Formula  Space group  Method  Result
ScHfGaGe$_3$  Amm2  r2SCAN meta-GGA  shear modulus 71.2 GPa; Young modulus 173 GPa; transverse contraction ratio 0.21; density 7.89 g/cm³; bulk modulus (K) 98.3 GPa; universal anisotropy index A^U 0.40
Ta6RhPt  Pm-3  r2SCAN meta-GGA  shear modulus 114 GPa; Young modulus 296 GPa; transverse contraction ratio 0.29; density 16.8 g/cm³; bulk modulus (K) 240 GPa; universal anisotropy index A^U 0.54
Ba5Zr2Ti2NbN10  P4  r2SCAN+rVV10  shear modulus 44 GPa; Young modulus 118 GPa
V2NH  P-3m1  DFT (PBEsol)  shear modulus 142 GPa; Young modulus 359 GPa
Gd$_5$Mo$_2$O$_{12}$  P1  r2SCAN+U  shear modulus 63.6 GPa; Young modulus 167 GPa; transverse contraction ratio 0.32; density 7.43 g/cm³; bulk modulus (K) 150 GPa; universal anisotropy index A^U 0.21
ReRu$_2$Al$_3$Ge$_2$  P4mm  r2SCAN meta-GGA  shear modulus 130 GPa; Young modulus 321 GPa
YbCuSb  P6$_3$/mmc  r2SCAN meta-GGA  shear modulus 38.0 GPa; Young modulus 94.8 GPa; transverse contraction ratio 0.25; density 8.89 g/cm³; bulk modulus (K) 56.8 GPa; universal anisotropy index A^U 0.50
AgScF4  P21/c  r2SCAN meta-GGA  shear modulus 20.3 GPa; Young modulus 52.9 GPa; transverse contraction ratio 0.30; density 4.44 g/cm³; bulk modulus (K) 36.5 GPa; universal anisotropy index A^U 3.3
NaCaMgAlSi$_4$O$_{12}$  C2  r2SCAN meta-GGA  shear modulus 81 GPa; Young modulus 201 GPa
C16H4F10N4  P-1  r2SCAN+rVV10  shear modulus 8.2 GPa; Young modulus 21.0 GPa; transverse contraction ratio 0.28; density 2.10 g/cm³; bulk modulus (K) 15.6 GPa; universal anisotropy index A^U 3.2
Sr$_3$Fe$_2$ScO$_9$  P$\bar{3}$m1  r2SCAN+U  shear modulus 88.1 GPa; Young modulus 221 GPa; transverse contraction ratio 0.26; density 5.26 g/cm³; bulk modulus (K) 152 GPa; universal anisotropy index A^U 0.07
Cs$_2$KMn$_3$F$_{12}$  C2/c  r2SCAN+U  shear modulus 18.2 GPa; Young modulus 45.8 GPa; transverse contraction ratio 0.26; density 3.87 g/cm³; bulk modulus (K) 30.7 GPa; universal anisotropy index A^U 0.27
Hf4Zr2Mo2ON  I4/mmm  r2SCAN meta-GGA  shear modulus 77 GPa; Young modulus 201 GPa
BaMnS$_3$  Pnma  r2SCAN meta-GGA  shear modulus 18.5 GPa; Young modulus 48.9 GPa; transverse contraction ratio 0.32; density 4.25 g/cm³; bulk modulus (K) 45.0 GPa; universal anisotropy index A^U 1.9
MnFe$_2$Ga$_3$  P4/mmm  r2SCAN meta-GGA  shear modulus 67 GPa; Young modulus 170 GPa
Ni$_2$HfSb  P6$_3$/mmc  r2SCAN meta-GGA  shear modulus 69 GPa; Young modulus 182 GPa